DFT results

* PdNiCuO4 [Imma]: r2SCAN cell volume V 292.9 Å³, number of formula units Z 4
* BiNa3Se3 [P213]: PET-OMat-S+D3(BJ) (machine-learned potential) cell volume V 677.3 Å³, number of formula units Z 4
* Al3FeSr [Pm-3m]: r2SCAN cell volume V (Z = 1) 98.75 Å³, volume per atom 19.75 Å³
* Ba3AsN [P63/mmc]: r2SCAN+rVV10 cell volume V 298.0 Å³, number of atoms in the cell 10